RbCa$_2$Cl$_5$ (C2/m, no. 12) | HSE | computed least direct gap: 6.90 eV
PdSe2 (C2/c) | HSE | computed least direct gap: 0.76 eV | computed band gap with spin-orbit coupling: 0.70 eV | computed least direct gap with spin-orbit coupling: 0.75 eV; vs observed: PdSe2 (orthorhombic, Pbca): band gap 0.4 eV (polycrystal, thermal gap, p-type)